According to PBEsol, rutile niobium dioxide (space group P42/mnm) has a cell volume of 69.51 Å³ and a number of atoms in the cell of 6.
According to r2SCAN+rVV10, the lead yttrium iodide PbY2I2 (space group P-3m1) has a volume of the conventional unit cell of 178.0 Å³ and a number of formula units Z of 1.
At the r2SCAN+rVV10 level, CeTe2I2 (space group C2/m) shows a cell volume of 804.0 Å³ and a number of formula units Z of 4.
At the r2SCAN level, the palladium tin arsenide PdSnAs (space group P21/c) shows a cell volume (Z = 4) of 245.9 Å³ and a volume per atom of 20.49 Å³.
At the PBEsol level, SrInAlTeSe3 (space group Aem2) shows a cell volume (Z = 4) of 821.5 Å³ and a volume per atom of 29.34 Å³.
According to SevenNet-0 (machine-learned potential), CaFe2O4 (calcium ferrite) (space group Cmcm) has a cell volume V of 311.1 Å³ and a number of atoms in the cell of 28.
At the r2SCAN+U level, the cesium cobalt oxide CsCoO2 (space group Fdd2) shows a unit cell volume (Z = 8) of 573.8 Å³.
At the HISS level, intermetallic CoMn8 (space group I4/mmm) (remark: not the ground state; doubtful) shows a unit cell volume of 184.7 Å³ and a number of atoms in the cell of 18.
According to MACE-MPA-0 (machine-learned potential), ordered Mg0.25Cd0.75Se (space group P-43m) has a unit cell volume of 235.6 Å³, a number of atoms in the cell of 8 and a volume per atom of 29.45 Å³.
According to r2SCAN, TiB2O5 (space group Pbcn) has a cell volume V (Z = 4) of 333.1 Å³.
According to PET-OMat-S (machine-learned potential), Nb5Cr4Fe (space group P4/mmm) has a volume of the unit cell of 148.4 Å³ and a number of atoms in the cell of 10.
According to r2SCAN+rVV10, La4As2PS (space group P2/m) has a volume of the unit cell (Z = 1) of 223.3 Å³.
At the HSE06 level, Fe5Hg (space group Cmmm) shows a cell volume of 167.6 Å³, a number of atoms in the cell of 12 and a volume per atom of 13.96 Å³.
At the PBEsol level, Mg2NH (space group R-3m) shows a volume of the conventional unit cell (hexagonal axes) of 155.5 Å³ and a number of atoms in the cell of 12.
At the PET-OMATPES (a learned potential that was trained on r2SCAN), at its own relaxed structure and not DFT's level, brannerite-type MgV2O6 (space group C2/m) shows a conventional cell volume of 233.1 Å³ and a number of atoms in the cell of 18.
According to LDA, Cu2ZnSnSe4 (space group I-42m) has a unit cell volume (16 atoms) of 350.6 Å³.
According to PBEsol, PtIn3 (space group I4/mmm) has a volume of the unit cell (8 atoms) of 164.1 Å³.
At the r2SCAN+rVV10 level, the lead bismuth selenide Pb4Bi2Se7 (space group R-3m) shows a volume of the conventional unit cell (hexagonal axes, 39 atoms) of 1132 Å³.
At the MACE-MPA-0 (machine-learned potential) level, M'-yttrium tantalate (space group P2/c) shows a conventional cell volume of 152.8 Å³, a number of formula units Z of 2 and a volume per atom of 12.73 Å³.
At the r2SCAN level, the rubidium scandium sulfide RbSc5S8 (space group C2/m) shows a cell volume of 638.7 Å³ and a number of formula units Z of 2.
According to r2SCAN, Ru2SiO6 (space group P42/mnm) has a conventional cell volume of 172.6 Å³, a number of atoms in the cell of 18 and a volume per atom of 9.590 Å³.
According to PBE+U, Sr2V4O9F2 (space group C2/m) has a cell volume of 423.0 Å³ and a number of formula units Z of 2.
At the PBE level, intermetallic PrRu2Be3 (space group P6/mmm) shows a unit cell volume of 86.22 Å³, a number of atoms in the cell of 6 and a volume per atom of 14.37 Å³.
At the HSE06 level, Mg2TeO5 (space group Cmcm) shows a cell volume (Z = 4) of 388.5 Å³ and a volume per atom of 12.14 Å³.
At the PBEsol level, the mercury thallium tin iodide HgTl2SnI4 (space group C2/m) shows a unit cell volume (16 atoms) of 588.2 Å³ and a volume per atom of 36.76 Å³.
According to PBEsol, La2Cu2AsP (space group C2/m) has a volume of the unit cell of 480.8 Å³ and a number of formula units Z of 4.
According to r2SCAN, intermetallic Au2Zn (space group Fd-3m) has a conventional cell volume (24 atoms) of 452.9 Å³.
According to PBEsol, AlSb (aluminum antimonide) (space group P4/mmm) has a conventional cell volume (Z = 1) of 43.53 Å³.
According to r2SCAN, the lithium chromium oxide LiCr2O4 (space group Imma) has a unit cell volume of 245.6 Å³ and a number of formula units Z of 4.
According to r2SCAN, rock-salt LaP (space group Fm-3m) has a unit cell volume of 223.8 Å³ and a number of atoms in the cell of 8.
According to PBEsol, ordered Hg0.5Zn0.5Se (space group Cm) has a cell volume of 405.6 Å³ and a number of atoms in the cell of 16.
According to HSE06, MnTaO3F (space group Cc) has a unit cell volume of 293.0 Å³ and a number of formula units Z of 4.